| Formula | Space group | Functional | Result |
|---|---|---|---|
| Fe2Co2Al7 | C2/m | r²SCAN | volume of the conventional unit cell (Z = 2) 290.3 Å³ |
| Ca3Fe5O12 | R3 | r2SCAN+U | volume of the conventional unit cell (hexagonal axes, 60 atoms) 643.2 Å³ |
| ZrSe2 | Pca21 | r²SCAN | volume of the unit cell 280.4 Å³; number of formula units Z 4 |
| w-BAs | - | GFN1-xTB (tight binding) | volume of the unit cell 52.26 Å³; number of atoms in the cell 4 |
| Re3Se4Cl | P-1 | r2SCAN+rVV10 | volume of the conventional unit cell 356.0 Å³; number of atoms in the cell 16; volume per atom 22.25 Å³ |
| Ge3HfO8 | P2/m | PET-OMAD-S (machine-learned potential) | volume of the unit cell (Z = 1) 121.7 Å³ |
| CaLa3Te4 | Cmmm | PET-MAD-S 1.6 (machine-learned potential) | unit cell volume 533.1 Å³; number of atoms in the cell 16 |
| Ca2Nb2O7 | P2_1/c | r²SCAN | unit cell volume (Z = 4) 702.7 Å³ |
| BaCa2F6 | P-3m1 | SevenNet-l3i5 (machine-learned potential) | conventional cell volume 144.9 Å³; number of formula units Z 1 |
| Li2CdSiTe4 | I-42m | PET-OMAD-S (machine-learned potential) | conventional cell volume 474.7 Å³; number of formula units Z 2 |
| Si3CSn2 | P3m1 | SCAN | volume of the conventional unit cell 125.5 Å³; number of formula units Z 1 |
| SnGe3Si2N8 | R3m | PET-OMat-S (machine-learned potential) | unit-cell volume (hexagonal axes) 428.1 Å³; number of atoms in the cell 42 |
| ScSb3Se4Te2 | Pm | HSE06+D3 | unit cell volume (10 atoms) 281.8 Å³ |
| Ni3Pd | Pmma | r²SCAN | unit cell volume 93.84 Å³; number of formula units Z 2 |
| TiKrCl3 | P6_3/mmc | r²SCAN | volume of the unit cell 315.7 Å³; number of formula units Z 2 |
| W3BP2 | P-62m | GGA-PBE | cell volume V 81.30 Å³; number of atoms in the cell 6 |
| ScHfO2 | P63/mmc | HISS | unit cell volume 90.07 Å³; number of atoms in the cell 8 |
| LaPt4ZnGa2 | R-3m | PET-OMat-S (machine-learned potential) | conventional cell volume (hexagonal axes, 24 atoms) 434.4 Å³ |
| K2PtSe2 | Immm | PET-OMat-S (machine-learned potential) | unit cell volume (10 atoms) 281.7 Å³ |
| YTlSSe | R3m | GGA-PBE | unit cell volume (hexagonal axes, 12 atoms) 336.2 Å³; volume per atom 28.02 Å³ |
| TiFeIrIn | F-43m | PET-OMat-S (machine-learned potential) | unit cell volume (Z = 4) 242.4 Å³ |
| Hf3Zr3N | P31m | r²SCAN | cell volume 141.3 Å³; number of formula units Z 1; volume per atom 20.19 Å³ |
| CdPbSSe | R3m | GGA-PBE | unit cell volume (hexagonal axes, 12 atoms) 305.5 Å³ |
| Zn2Ni(BF4)2F6 | P-3 | r2SCAN+rVV10 | conventional cell volume 212.0 Å³; number of formula units Z 1 |
| In3GaS4 | P3m1 | PET-OMat-S+D3(BJ) (machine-learned potential) | cell volume V 199.6 Å³; number of formula units Z 1 |
| hexagonal CdTe | P6_3mc | GGA-PBEsol | cell volume V (Z = 2) 135.5 Å³; volume per atom 33.87 Å³ |
| W2GeSi3 | Cmmm | GGA-PBEsol | cell volume 329.9 Å³; number of formula units Z 4 |
| Ti5Ni3Pd3Al | Imm2 | PET-OMat-S (machine-learned potential) | cell volume V 345.7 Å³; number of atoms in the cell 24 |
| NaNi28Zn22Ga5 | C2/m | r²SCAN | cell volume V 1314 Å³; number of atoms in the cell 112 |
| InAl2GaAsBi3 | Pm | GGA-PBEsol | unit cell volume 246.4 Å³; number of formula units Z 1 |
| Ni5Au8Cu2 | Immm | GGA-PBE | unit cell volume 443.1 Å³; number of atoms in the cell 30 |
| HfAgSi2 | P4/nmm | HSE | unit cell volume 133.4 Å³; number of atoms in the cell 8 |